DFT results

According to r2SCAN meta-GGA, ordered K0.5Na0.5OH (I4/mcm, tetragonal) has a net moment of 0.00 μB/atom.

At the HSE06 hybrid DFT level, ZnVAs2O7 (P21/c) shows a sizes of the largest moments within atomic spheres (V) of 0.72 μB.

At the r²SCAN+rVV10 with HSE06 band edges level, Sb on Sn's site in MgSnAsP (I212121) shows a zero phonon line (hole capture at charge 0) of 1.32 eV, a relaxation energy (hole capture at charge 0) of 0.22 eV, a mean phonon energy (hole capture at charge 0) of 29 meV, a lower bound on the Huang Rhys factor (hole capture at charge 0) of 7.5, a classical barrier to nonradiative capture (hole capture at charge 0) of 1.40 eV and an emission peak if radiative (hole capture at charge 0) of 1.11 eV.

According to r2SCAN meta-GGA, Cu2Sb (P4/nmm) (remark: metallic, and in good metals electrons carry most of the heat) has an electronic thermal conductivity by Wiedemann Franz at 300 K of 78 W/(m K), a bulk over shear modulus of 2.54, a longitudinal sound speed of 4.28 km/s, a transverse sound speed of 2.17 km/s, a mean sound speed of 2.43 km/s, a Debye temperature of 287 K and a minimum lattice thermal conductivity of 0.75 W/(m K).

At the MACE-MPA-0 (machine-learned potential) level, the Ta-Ru-Cu compound Ta3Ru4Cu (Pmmm, orthorhombic) ([001] axis strained uniaxially by +1.5%) shows a lowest optical phonon at the zone centre (negative if imaginary) of 81.54 cm⁻¹.

According to HSE06 hybrid DFT, Ca2SbN3 (C2/c, monoclinic) has a calculated band gap of 2.51 eV.

According to HSE06 hybrid DFT, interstitial N in Al7BN8 (Cm) has a transition level above valence band (+3/+2) of 0.59 eV, a transition level below conduction band (+3/+2) of 4.46 eV, a transition level above valence band (0/-1) of 2.55 eV, a transition level below conduction band (0/-1) of 2.51 eV, a transition level above valence band (-1/-3) of 3.53 eV and a transition level below conduction band (-1/-3) of 1.53 eV.

At the r2SCAN meta-GGA level, C40 TiSi2 (P6222) shows a permittivity at 633 nm (ε1) of 2.7 and a permittivity at 633 nm (ε2) of 18.

According to r²SCAN+U, SrZnV2O7 (strontium zinc vanadium oxide) (P21/c, monoclinic) has an energy of formation of -2.54 eV/atom.

At the r2SCAN meta-GGA level, Y2Ni2Ag3 (Cmmm) shows an interband ε2 (0.5 eV) of 52, an interband ε2 (0.75 eV) of 47, an interband ε2 (1 eV) of 36, an interband ε2 (1.25 eV) of 30, an interband ε2 (1.5 eV) of 24 and an interband ε2 (2 eV) of 17.

According to r²SCAN+rVV10, La4CoCl5 (lanthanum cobalt chloride) (C2/m, monoclinic) has a bulk modulus of 32 GPa.

At the r2SCAN meta-GGA level, FeTa4S8 (iron tantalum sulfide) (P63/mmc, hexagonal) shows a net moment of 0.26 μB/atom.

According to r2SCAN meta-GGA, ordered LaAu2Ga1.5Al0.5 (P-4m2, tetragonal) has an interband ε2 (3 eV) of 8.2 and an interband ε2 (5 eV) of 8.0.

According to r2SCAN meta-GGA, YAl3Ge3 (R-3) has a mean Bader charge (Y) of 1.74 e, a mean Bader charge (Al) of 1.76 e and a mean Bader charge (Ge) of -2.34 e.

According to SCAN, the Cr-Fe compound CrFe4 (I4/mmm, tetragonal) (remark: doubtful) has a density of states within about 0.2 eV of the Fermi level of 0.641 states/eV per atom, a spin polarisation near the Fermi level of -35.40 % and a largest spin moment on one atom of 2.649 μB.

At the r2SCAN meta-GGA level, the Ta-Pd-Cu compound TaPd5Cu2 (I4/mmm, tetragonal) shows a field gradient Vzz (Ta) of -7.11 ×10²¹ V/m², a field gradient's asymmetry (Ta) of 0.00, a quadrupole coupling size (Ta) of 545 MHz, a highest NQR line (Ta) of 117 MHz, a field gradient Vzz (Cu) of -0.52 ×10²¹ V/m² and a field gradient's asymmetry (Cu) of 0.00.

At the r²SCAN+rVV10 level, K2NpSe3 (potassium neptunium selenide) (C2/m, monoclinic) shows an electron density of states mass of 24 m_e, an effective density of conduction states at 300 K of 2.9e+21 per cm³, a distance to the next conduction band of its spin of 0.00 eV, a hole mass of 6.6 m_e, a hole density of states mass of 13 m_e and an effective density of valence states at 300 K of 1.1e+21 per cm³.

At the r2SCAN meta-GGA level, Hf4CoC2 (hafnium cobalt carbide) (Cmcm, orthorhombic) shows a states at Fermi level with spin-orbit coupling of 0.35 per eV per atom and a cohesive energy with spin-orbit coupling of 6.99 eV/atom.

According to r2SCAN meta-GGA, β1-NiZn (P4/mmm) has a field gradient Vzz (Ni) of 0.12 ×10²¹ V/m², a field gradient's asymmetry (Ni) of 0.00, a quadrupole coupling size (Ni) of 0.473 MHz, a highest NQR line (Ni) of 0.236 MHz, a field gradient Vzz (Zn) of 0.36 ×10²¹ V/m² and a field gradient's asymmetry (Zn) of 0.00.

According to r²SCAN+rVV10, Na3Li3CdI8 (R-3m) has an energy above hull of 8 meV/atom, a cohesive energy of 2.68 eV/atom, a density of 4.32 g/cm³ and a formation energy with spin-orbit coupling of -1.254 eV/atom.

At the r2SCAN meta-GGA level, the Hf-Pt-Ga compound HfPtGa2 (Cmcm, orthorhombic) shows a mean Bader basin volume (Hf) of 14.5 Å³, a mean Bader basin volume (Pt) of 22.5 Å³ and a mean Bader basin volume (Ga) of 14.6 Å³.

According to r²SCAN+rVV10, SrMgTe2 (strontium magnesium telluride) (R-3m, rhombohedral) has an energy above hull of 57 meV/atom, a cohesive energy of 3.67 eV/atom, a density of 4.88 g/cm³ and a formation energy with spin-orbit coupling of -1.470 eV/atom.

According to r²SCAN+U, Cu3ZnBeO5 (copper zinc beryllium oxide) (Pmna, orthorhombic) has a largest atomic moment of 0.65 μB, a magnetisation of 0.00 T and a lead of parallel spins over the best other order of -19 meV per magnetic atom.

At the HSE06 hybrid DFT level, C_Si-Zn_Si in c-Si shows a transition level above valence band (0/-1) of 0.36 eV, a transition level below conduction band (0/-1) of 0.79 eV, a transition level above valence band (-1/-2) of 0.65 eV and a transition level below conduction band (-1/-2) of 0.49 eV.

At the HSE06 hybrid DFT level, F-43m GaP(110) on Fd-3m Ge(110), fit 3 (remark: this method missed its lab check) shows a valence offset (film less substrate) of -1.11 eV and a conduction offset (film less substrate) of 0.39 eV. Experiment gives the interface of Ge with GaP a valence band offset of 0.8 eV (in size, photoemission) and a conduction band offset of 0.77 eV (GaP's edge is the higher, (110) face, amorphous Ge on GaP(110), photoemission).

At the r²SCAN+rVV10 with HSE06 band edges level, the F_S defect in ordered Mg0.25Hg0.25Cd0.5S (I-42m, tetragonal) shows a transition level above valence band (+1/-1) of 1.72 eV and a transition level below conduction band (+1/-1) of 0.50 eV.

According to r2SCAN meta-GGA, Ba2Zn6Sn3 (P-62m) has an interband ε2 (3 eV) of 18 and an interband ε2 (5 eV) of 4.9.

At the r²SCAN+U level, the (101) facet of CoSr2Ge2O7 (P-421m, tetragonal) (terminated by O (out of GeO) over Sr, O, O, Ge (out of GeO) and O, from the bulk band edges) shows a surface ionization energy of 4.91 eV.

At the r²SCANh level, TcNb7Cu2O20F (Cm, monoclinic) shows a largest atomic moment of 1.61 μB, a magnetisation of 0.00 T and a lead of parallel spins over the best other order of -2 meV per magnetic atom.

According to r2SCAN meta-GGA, the Ta-W compound Ta6W (C2/m, monoclinic) has a states at the Fermi level of 1.04 per eV per atom.

According to HSE06 hybrid DFT, ordered Cd0.75Zn0.25S0.125Se0.875 (P3m1, trigonal) ((0001)-plane biaxial strain: +4.5%) has a volume of 28.5 Å³/atom.

According to r2SCAN meta-GGA, MnNiZn2 (Fm-3m) has a colour CIELAB (L*) of 73, a colour CIELAB (a*) of 7, a colour CIELAB (b*) of 2 and a colour CIELAB (C*) of 8.